{"formula": "KTmAgO2", "sg": "R-3m, rhombohedral", "xc": "DFT-r2SCAN", "conventional cell volume (hexagonal axes) [Å³]": 540.9, "number of atoms in the cell": 30}
{"formula": "AlBP2", "sg": "P-6m2, hexagonal", "xc": "PBE+D3(BJ)", "volume of the conventional unit cell [Å³]": 79.59, "number of atoms in the cell": 4}
{"formula": "CsTlZrF6", "sg": "P312, trigonal", "xc": "DFT-PBEsol", "cell volume V (9 atoms) [Å³]": 213.8}
{"formula": "LaIr2Ga2", "sg": "I4/mmm", "xc": "DFT-PBE", "volume of the conventional unit cell [Å³]": 191.4, "number of formula units Z": 2, "volume per atom [Å³]": 19.14}
{"formula": "Ta4IrZn3", "sg": "Pmmm, orthorhombic", "xc": "DFT-PBEsol", "unit cell volume (Z = 1) [Å³]": 124.1}
{"formula": "Li5TaO5", "sg": "C2/m, monoclinic", "xc": "optB88-vdW", "unit cell volume (22 atoms) [Å³]": 219.8, "volume per atom [Å³]": 9.991}
{"formula": "orthorhombic elemental iodine", "sg": "Cmce, orthorhombic", "xc": "r2SCAN+rVV10", "cell volume [Å³]": 328.2, "number of atoms in the cell": 8, "volume per atom [Å³]": 41.02}
{"formula": "Cs4WS5", "sg": "P213, cubic", "xc": "DFT-r2SCAN", "unit cell volume (Z = 4) [Å³]": 1560}
{"formula": "KMo3O9", "sg": "Cm, monoclinic", "xc": "r2SCAN+rVV10", "cell volume [Å³]": 304.7, "number of formula units Z": 2}
{"formula": "CaC2-type lutetium dicarbide", "sg": "I4/mmm, tetragonal", "xc": "DFT-PBEsol", "unit cell volume [Å³]": 74.25, "number of atoms in the cell": 6}
{"formula": "hexagonal BaVS3", "sg": "P63/mmc", "xc": "DFT-r2SCAN", "unit cell volume [Å³]": 224.3, "number of formula units Z": 2}
{"formula": "Pt3Se6S2", "sg": "P1, triclinic", "xc": "DFT-r2SCAN", "unit-cell volume [Å³]": 222.3, "number of formula units Z": 1}
{"formula": "nickel gallium oxide (NiGa2O4)", "sg": "Imma, orthorhombic", "xc": "r2SCAN+U", "unit cell volume [Å³]": 282.5, "number of atoms in the cell": 28}
{"formula": "CsLa3In2Se6", "sg": "P-1", "xc": "DFT-r2SCAN", "volume of the unit cell (Z = 1) [Å³]": 431.0}
{"formula": "Tl4HgSeS2", "sg": "Cc, monoclinic", "xc": "r2SCAN+rVV10", "conventional cell volume (32 atoms) [Å³]": 875.5}
{"formula": "NbPb7Se2", "sg": "P3m1, trigonal", "xc": "DFT-r2SCAN", "volume of the unit cell (Z = 1) [Å³]": 285.4}
{"formula": "SrCaMg2", "sg": "C2/m, monoclinic", "xc": "DFT-r2SCAN", "cell volume [Å³]": 273.2, "number of formula units Z": 2, "volume per atom [Å³]": 34.15}
{"formula": "Ca3Ag2Al7", "sg": "R-3m, rhombohedral", "xc": "DFT-r2SCAN", "conventional cell volume (hexagonal axes) [Å³]": 726.1, "number of formula units Z": 3, "volume per atom [Å³]": 20.17}
{"formula": "BeCd3S2Se2", "sg": "R3m, rhombohedral", "xc": "PET-OMAD-S (machine-learned potential)", "unit cell volume (hexagonal axes, 24 atoms) [Å³]": 564.9, "volume per atom [Å³]": 23.54}
{"formula": "Rh2CdPb3", "sg": "Fmm2", "xc": "SevenNet-0 (machine-learned potential)", "unit-cell volume (Z = 4) [Å³]": 532.5, "volume per atom [Å³]": 22.19}
{"formula": "zirconium(IV) carbide (ZrC)", "sg": "P63mc, hexagonal", "xc": "DFT-PBEsol", "cell volume [Å³]": 509.7, "number of formula units Z": 16}
{"formula": "VFeRuAl", "sg": "F-43m, cubic", "xc": "DFT-r2SCAN", "unit cell volume [Å³]": 197.8, "number of atoms in the cell": 16, "volume per atom [Å³]": 12.36}
{"formula": "HfTi2S6", "sg": "C2/m, monoclinic", "xc": "rev-vdW-DF2", "unit cell volume [Å³]": 358.3, "number of atoms in the cell": 18, "volume per atom [Å³]": 19.91}
{"formula": "KNa3Nb4O12", "sg": "Im-3m, cubic", "xc": "DFT-r2SCAN", "unit cell volume (40 atoms) [Å³]": 496.5}